Calculated properties

r2SCAN+rVV10 with HSE06 band edges predicts that the point defect F_O in C₂H₁₀N₂O₆P₂Zn₂ (P2₁/c) (site 4e at 0.43 0.73 0.2, in equilibrium with the phases into which the crystal would decompose) has a formation energy with Fermi level at valence band top (charge +1) of -1.74 eV, a formation energy with Fermi level at valence band top (charge 0) of 2.52 eV and a formation energy with Fermi level at valence band top (charge -1) of 6.37 eV.
r2SCAN with HSE06 band edges predicts that F on O's site in NaLi3SiO4 (I41/a) (site 16f at 0.05 0.42 0.7, in the growth that favours it most) has a formation energy with Fermi level at valence band top (charge +1) of -2.84 eV, a formation energy with Fermi level at valence band top (charge 0) of 2.58 eV and a formation energy with Fermi level at valence band top (charge -1) of 7.45 eV.